DFT results

- HfTi₂VN₄ in P4mm, tetragonal, neutral point defect Vac_{N} (next to 4 Hf, 1 Ti and 1 V), 32-atom cell: PBEsol density of states within about 0.4 eV of the Fermi level 0.556 states/eV per atom